DFT results

crystal	symmetry	case	functional	result	experimental value
B2 VRu	-	P = 8 GPa	PBEsol+DMFT	electronic heat capacity coefficient γ 9.428 mJ/(mol K²)	-
Sc₄Bi₂O	I4/mmm	-	r²SCAN	energy above hull 104 meV/atom; cohesive energy 4.72 eV/atom; states at Fermi level 0.52 per eV per atom; unenhanced Sommerfeld coefficient 8.61 mJ/(mol K²); density 6.90 g/cm³; formation energy with spin-orbit coupling -1.328 eV/atom	-
La₃In₂Sn	P-3m1	-	r²SCAN	energy above hull 74 meV/atom; cohesive energy 4.01 eV/atom; states at Fermi level 0.45 per eV per atom; unenhanced Sommerfeld coefficient 6.36 mJ/(mol K²); density 6.83 g/cm³; formation energy with spin-orbit coupling -0.701 eV/atom	-
GeTaTe₆	C2/m	-	r2SCAN+rVV10	energy above hull 16 meV/atom; cohesive energy 3.62 eV/atom; states at Fermi level 0.41 per eV per atom; unenhanced Sommerfeld coefficient 7.84 mJ/(mol K²); density 7.24 g/cm³; formation energy with spin-orbit coupling -0.181 eV/atom	-
AgPtCl₂F₄	C2/m	-	r²SCAN	energy above hull 21 meV/atom; cohesive energy 2.99 eV/atom; states at Fermi level 0.33 per eV per atom; unenhanced Sommerfeld coefficient 6.24 mJ/(mol K²); density 5.72 g/cm³; formation energy with spin-orbit coupling -1.179 eV/atom	-
aluminum arsenide (AlAs)	P4₂/mnm	-	PET-OMAD-S (machine-learned potential)	lowest optical phonon at the zone centre (negative if imaginary) 30.60 cm⁻¹; mean linear thermal expansion coefficient at 300 K 3.186 10⁻⁶/K; mean Grüneisen parameter at 300 K 0.379; heat capacity at constant pressure at 300 K 44.46 J/(mol K); entropy at 298.15 K 57.76 J/(mol K)	AlAs (F-43m): linear thermal expansion coefficient = 5.2 10⁻⁶/K (300 K), Grüneisen parameter = 0.66 (high-temperature value, thermal expansion); AlAs (cubic, F-43m): standard entropy = 60.2 J/(mol K) (298 K); AlAs (zincblende, F-43m): heat capacity = 45.8 J/(mol K) (single crystal)
Ba3PtSb2	Pnma	element: Sb	PBEsol, harmonic	ratio of the lowest phonon gap's upper edge to its lower (1 if there is no gap) by PBEsol 1; zero-point energy by PBEsol 15.6 meV per atom; vibrational entropy at 298 K by PBEsol 298.8 J/(mol K); mean frequency of Sb's vibrations by PBEsol 98 cm⁻¹; mean force constant of Sb by PBEsol 77 N/m; root-mean-square displacement of Sb along one axis at 0 K by PBEsol 0.0417 Å	-
CaLaCuGe	F-43m	-	r²SCAN	energy above hull 117 meV/atom; cohesive energy 3.94 eV/atom; states at Fermi level 0.26 per eV per atom; unenhanced Sommerfeld coefficient 2.44 mJ/(mol K²); density 5.40 g/cm³	-
La₃OS₂	P-3m1	-	r²SCAN	energy above hull 81 meV/atom; cohesive energy 6.00 eV/atom; states at Fermi level 0.48 per eV per atom; unenhanced Sommerfeld coefficient 6.84 mJ/(mol K²); density 6.12 g/cm³	-
2H-silicon carbide (SiC)	-	input structure: wurtzite (B4)	GGA-PBEsol	entropy at 298.15 K 17.292 J/(mol K)	SiC (phase not stated): standard entropy = 16.61 J/(mol K) (298.15 K)
LaCoAl3	Pnma	-	r²SCAN	energy above hull 81 meV/atom; cohesive energy 4.35 eV/atom; states at Fermi level 0.56 per eV per atom; unenhanced Sommerfeld coefficient 6.55 mJ/(mol K²); density 4.99 g/cm³	-
WRh₂Al	P4/mmm	-	PBEsol+DMFT	electronic heat capacity coefficient γ 2.556 mJ/(mol K²)	-
HfNb₅	Cmmm	-	r²SCAN	energy above hull 40 meV/atom; cohesive energy 6.38 eV/atom; states at Fermi level 1.35 per eV per atom; unenhanced Sommerfeld coefficient 19.02 mJ/(mol K²); density 9.53 g/cm³; formation energy with spin-orbit coupling 0.038 eV/atom	-
CdAlSbS	R3m	-	r²SCAN	lowest optical phonon at the zone centre (negative if imaginary) 49.04 cm⁻¹; mean linear thermal expansion coefficient at 300 K 6.535 10⁻⁶/K; thermal expansion coefficient across the c axis at 300 K 6.989 10⁻⁶/K; thermal expansion coefficient along the c axis at 300 K 5.627 10⁻⁶/K; mean Grüneisen parameter at 300 K 0.786; heat capacity at constant pressure at 300 K 91.84 J/(mol K)	-
Mo₂P₃	C2/m	-	r²SCAN	energy above hull 81 meV/atom; cohesive energy 4.82 eV/atom; states at Fermi level 0.30 per eV per atom; unenhanced Sommerfeld coefficient 3.55 mJ/(mol K²); density 6.09 g/cm³	-
Sr₂HfAlO₆	Fm-3m	-	GGA-PBEsol	lowest optical phonon at the zone centre (negative if imaginary) 69.71 cm⁻¹; mean linear thermal expansion coefficient at 300 K 8.062 10⁻⁶/K; mean Grüneisen parameter at 300 K 1.455; heat capacity at constant pressure at 300 K 206.5 J/(mol K); entropy at 298.15 K 231.1 J/(mol K)	-
NbO2	C2/m	-	PBEsol+DMFT	electronic heat capacity coefficient γ 4.200 mJ/(mol K²)	-
magnesium molybdate (MgMoO4)	P-1	-	r2SCAN, harmonic	ratio of the lowest phonon gap's upper edge to its lower (1 if there is no gap) by r2SCAN 1.01; zero-point energy by r2SCAN 75.9 meV per atom; vibrational entropy at 298 K by r2SCAN 98.4 J/(mol K)	MgMoO4 (C2/m): standard entropy = 118.8 J/(mol K) (298 K)
Ba4GaSn	P-1	-	r²SCAN	energy above hull 54 meV/atom; cohesive energy 2.87 eV/atom; states at Fermi level 0.34 per eV per atom; unenhanced Sommerfeld coefficient 4.86 mJ/(mol K²); density 4.51 g/cm³; formation energy with spin-orbit coupling -0.499 eV/atom	-
BaRuP	P4/nmm	-	PBEsol+DMFT	electronic heat capacity coefficient γ 4.884 mJ/(mol K²)	-
Cr₃N₂	R-3m	under uniaxial strain of -0.8% in the [1-100] direction	PBEsol+DMFT	electronic heat capacity coefficient γ 13.095 mJ/(mol K²)	-
Sr₃Cr₂O₆	I4/mmm	-	r2SCAN+U	vibrational entropy (50 K) 13 J/(mol K); vibrational entropy (100 K) 60 J/(mol K); vibrational entropy (200 K) 163 J/(mol K); vibrational entropy (298 K) 245 J/(mol K); vibrational entropy (600 K) 418 J/(mol K); vibrational entropy (1000 K) 553 J/(mol K)	-
Ni2Se3	R-3m	-	PBEsol+DMFT	electronic heat capacity coefficient γ 6.820 mJ/(mol K²)	-
AuAgS₄	P2/c	-	GGA-PBEsol	lowest optical phonon at the zone centre (negative if imaginary) 54.31 cm⁻¹; mean linear thermal expansion coefficient at 300 K 14.54 10⁻⁶/K; mean Grüneisen parameter at 300 K 0.933; heat capacity at constant pressure at 300 K 136.92 J/(mol K); entropy at 298.15 K 195.96 J/(mol K)	-
Ru₃Pd₃Al₅Sn	Cmm2	-0.5% isotropic strain within the (001) plane	PBEsol+DMFT	electronic heat capacity coefficient γ 6.46 mJ/(mol K²)	-
disilver trioxide (Ag2O3)	Fdd2	-	r2SCAN, harmonic	ratio of the lowest phonon gap's upper edge to its lower (1 if there is no gap) by r2SCAN 1.03; zero-point energy by r2SCAN 63.0 meV per atom; vibrational entropy at 298 K by r2SCAN 104.5 J/(mol K)	-
RhPt₃Cu₂	P4/mmm	-	r²SCAN	energy above hull 26 meV/atom; cohesive energy 5.16 eV/atom; states at Fermi level 0.80 per eV per atom; unenhanced Sommerfeld coefficient 11.40 mJ/(mol K²); density 16.27 g/cm³; formation energy with spin-orbit coupling -0.106 eV/atom	-
Cs4CuSb2Br12	C2/m	-	r2SCAN+rVV10	energy above hull 0.0 meV/atom; cohesive energy 2.90 eV/atom; states at Fermi level 0.14 per eV per atom; unenhanced Sommerfeld coefficient 6.5 mJ/(mol K²); density 4.64 g/cm³; formation energy with spin-orbit coupling -1.286 eV/atom	-
La₂Ni₂SnSiN₂	P2₁/m	2:2 superlattice	PBEsol+DMFT	electronic heat capacity coefficient γ 8.976 mJ/(mol K²)	-
AgAuAl₂O₄	P-6m2	-	r²SCAN	vibrational entropy (50 K) 11.2 J/(mol K); vibrational entropy (100 K) 37.6 J/(mol K); vibrational entropy (200 K) 93.6 J/(mol K); vibrational entropy (298 K) 144.8 J/(mol K); vibrational entropy (600 K) 262.4 J/(mol K); vibrational entropy (1000 K) 359.2 J/(mol K)	-
La₄Ir₃Pd	Pmm2	-	r²SCAN	energy above hull 31 meV/atom; cohesive energy 5.94 eV/atom; states at Fermi level 0.37 per eV per atom; unenhanced Sommerfeld coefficient 6.96 mJ/(mol K²); density 10.6 g/cm³; formation energy with spin-orbit coupling -0.763 eV/atom	-
Pt₈Cu₂Sb	C2/m	-	r²SCAN	energy above hull 80 meV/atom; cohesive energy 5.19 eV/atom; states at Fermi level 0.79 per eV per atom; unenhanced Sommerfeld coefficient 20.5 mJ/(mol K²); density 18.04 g/cm³; formation energy with spin-orbit coupling -0.093 eV/atom	-